Calculated properties

InGa3N2As2 [P3m1] by GGA-PBEsol (remark: without LO-TO splitting) → top optical phonon 597 cm⁻¹
Mo2CuGa [Pmmm, orthorhombic], with the lattice vectors of V2CuGa by GGA-PBEsol (remark: without LO-TO splitting) → top optical phonon 313 cm⁻¹
CdIn2SiO6 [R3, rhombohedral], +0.75% equibiaxial strain in (0001) by r2SCAN meta-GGA (remark: without LO-TO splitting) → top optical phonon 693 cm⁻¹
AlTi3N4 [Pm-3m, cubic] by r2SCAN meta-GGA (remark: has imaginary modes; without LO-TO splitting) → top optical phonon 592 cm⁻¹
Sn2BO3Br [P321, trigonal] by AM05 (remark: without LO-TO splitting) → top optical phonon 1208 cm⁻¹
rhombohedral gadolinium oxide fluoride by r2SCAN meta-GGA (remark: without LO-TO splitting) → top optical phonon 474 cm⁻¹
CrRh2 [I4/mmm, tetragonal] by HSE12s (remark: without LO-TO splitting) → top optical phonon 305 cm⁻¹
LuCoH6 [R-3m, rhombohedral], +2.25% biaxial (0001) strain at constant perpendicular cell length by GGA-PBEsol (remark: without LO-TO splitting) → top optical phonon 1988 cm⁻¹
hexagonal CoNiP by GGA-PBEsol (remark: without LO-TO splitting) → top optical phonon 446 cm⁻¹
EuFeGe3 [I4mm, tetragonal] by GGA-PBEsol (remark: without LO-TO splitting) → top optical phonon 332 cm⁻¹
UCu5 [F-43m, cubic] by PET-MAD-S 1.6 (machine-learned potential) (remark: without LO-TO splitting) → top optical phonon 330 cm⁻¹
PbCdSn2Se4 [P2/m, monoclinic], under uniaxial strain of +1.5% in the [100] direction, other dimensions fixed by r2SCAN meta-GGA (remark: without LO-TO splitting) → top optical phonon 151 cm⁻¹
In3GaAsSb3 [R3m, rhombohedral] by GGA-PBEsol (remark: without LO-TO splitting) → top optical phonon 208 cm⁻¹
GeSi5 [Imm2, orthorhombic], at 6 gigapascals by GGA-PBEsol (remark: without LO-TO splitting) → top optical phonon 533 cm⁻¹
Si2S3 [R-3m, rhombohedral] by r2SCAN+rVV10 (remark: without LO-TO splitting) → top optical phonon 498 cm⁻¹
ordered AlP0.6As0.4 [I-4m2, tetragonal] by r2SCAN meta-GGA (remark: without LO-TO splitting) → top optical phonon 471 cm⁻¹
La2ZnRuO6 [R-3, rhombohedral] by r2SCAN meta-GGA (remark: without LO-TO splitting) → top optical phonon 688 cm⁻¹
La3BeSbS7 [P63] by r2SCAN meta-GGA (remark: without LO-TO splitting) → top optical phonon 473 cm⁻¹
Ag2CuFeF7 [C2/c, monoclinic] by r2SCAN+U (remark: without LO-TO splitting) → top optical phonon 569 cm⁻¹
La3NOS2 [C2/m, monoclinic] by GGA-PBEsol (remark: without LO-TO splitting) → top optical phonon 530 cm⁻¹
HfCuGa5 [P4/mmm] by HSE06 hybrid DFT (remark: without LO-TO splitting) → top optical phonon 227 cm⁻¹
BaNdZn3GaO7 [P63mc] by r2SCAN meta-GGA (remark: has imaginary modes; without LO-TO splitting) → top optical phonon 694 cm⁻¹
C2H8Cl2MnN4O2 [Iba2, orthorhombic] by r2SCAN+rVV10 (remark: without LO-TO splitting) → top optical phonon 3629 cm⁻¹
Fe3Pt2 [P4/mmm] by r2SCAN meta-GGA (remark: has imaginary modes; without LO-TO splitting) → top optical phonon 310 cm⁻¹